DFT results

Formula & Space group & Case & Functional & Result \\
\hline
Ge2SiN4 & P21/m & ε_[001] = +2%, uniaxial & PBE & calculated smallest valence-to-conduction band gap at the same k-point 2.588 eV \\
Fe2LaH7 & P6/mmm & nonmagnetic calculation & r2SCAN & V/N 7.6 Å3/atom \\